r²SCAN run on K5IrO6 in C2/m finished: cell volume V = 397.9 Å³, number of atoms in the cell = 24, volume per atom = 16.58 Å³
PET-OMAD-S (machine-learned potential) run on K2CdCl4 in C2/m finished: cell volume V = 373.4 Å³, number of formula units Z = 2
SevenNet-l3i5 (machine-learned potential) run on NbZr2O6 in I4/mmm finished: cell volume V (18 atoms) = 201.2 Å³, volume per atom = 11.18 Å³
SOGGA run on Y4CdAuZn2 in Pmm2 finished: cell volume V (8 atoms) = 180.5 Å³
PBEsol run on RbCdYF6 in P312 finished: cell volume V = 179.2 Å³, number of formula units Z = 1, volume per atom = 19.91 Å³
r²SCAN run on TeSe2O6 in P2_1/c finished: cell volume V (Z = 2) = 294.7 Å³
GFN1-xTB (tight binding) run on In2GaAlN4 in Pm finished: cell volume V = 119.3 Å³, number of atoms in the cell = 8
vdW-DF-cx run on Mo2CoP in Amm2 finished: cell volume V (Z = 2) = 105.0 Å³, volume per atom = 13.13 Å³
PBEsol run on CaSnSeO6 in P312 finished: cell volume V (9 atoms) = 113.4 Å³
r²SCAN+D4 run on LiH2PO4·H2O in P1 finished: cell volume V = 214.5 Å³, number of atoms in the cell = 22
r²SCAN run on Ta2Pt2AlIn in P-4m2 finished: cell volume V (6 atoms) = 115.1 Å³
LDA run on GeSb2Se2Te2 in R3m finished: cell volume V (hexagonal axes, 21 atoms) = 551.5 Å³
vdW-DF3-opt2 run on cohenite (iron carbide) finished: cell volume V = 147.5 Å³, number of atoms in the cell = 16
PBEsol run on Mg2ScAu in P4mm finished: cell volume V (Z = 1) = 80.56 Å³
r²SCAN run on BaCaTi2O6 in P4/mmm finished: cell volume V = 120.8 Å³, number of formula units Z = 1
PET-OMAD-S+D3(BJ) (machine-learned potential) run on cesium silver antimony chloride double perovskite finished: cell volume V (Z = 4) = 1137 Å³, volume per atom = 28.42 Å³